Calculations on Rb5OBr in #15 with r²SCAN+rVV10 yield a states at the Fermi level per eV per atom of its element (O 2p) of 0.066 and a states at the Fermi level per eV per atom of its element (Br 4p) of 0.036.

With r2SCAN meta-GGA, we obtain for CrCo2Ir in Cmcm a states at the Fermi level per eV per atom of its element (Cr 3d) of 0.53, a states at the Fermi level per eV per atom of its element (Co 3d) of 0.60 and a states at the Fermi level per eV per atom of its element (Ir 5d) of 0.33.

Calculations on cobalt distannide in #12 with r2SCAN meta-GGA yield a states at the Fermi level per eV per atom of its element (Co 3d) of 0.65, a states at the Fermi level per eV per atom of its element (Sn 5s) of 0.055 and a states at the Fermi level per eV per atom of its element (Sn 5p) of 0.20.

Calculations on Pd3CuGa2 in #72 with r2SCAN meta-GGA yield a states at the Fermi level per eV per atom of its element (Pd 4d) of 0.17, a states at the Fermi level per eV per atom of its element (Cu 3d) of 0.095, a states at the Fermi level per eV per atom of its element (Ga 4s) of 0.097 and a states at the Fermi level per eV per atom of its element (Ga 4p) of 0.31.

Calculations on Y5Ag in #123 with r2SCAN meta-GGA yield a states at the Fermi level per eV per atom of its element (Y 4d) of 0.93 and a states at the Fermi level per eV per atom of its element (Ag 4d) of 0.053.

Calculations on MgGaAl in #216 with r2SCAN meta-GGA yield a states at the Fermi level per eV per atom of its element (Ga 4s) of 0.030, a states at the Fermi level per eV per atom of its element (Ga 4p) of 0.19 and a states at the Fermi level per eV per atom of its element (Al 3p) of 0.12.

With r2SCAN meta-GGA, we obtain for ScZrPd4Ga2 in #187 a states at the Fermi level per eV per atom of its element (Sc 3d) of 0.79, a states at the Fermi level per eV per atom of its element (Zr 4d) of 1.04, a states at the Fermi level per eV per atom of its element (Pd 4d) of 0.17, a states at the Fermi level per eV per atom of its element (Ga 4s) of 0.031 and a states at the Fermi level per eV per atom of its element (Ga 4p) of 0.88.

With r2SCAN meta-GGA, we obtain for Pt2Cu5B in Pbam a states at the Fermi level per eV per atom of its element (Pt 5d) of 0.30, a states at the Fermi level per eV per atom of its element (Cu 3d) of 0.11 and a states at the Fermi level per eV per atom of its element (B 2p) of 0.32.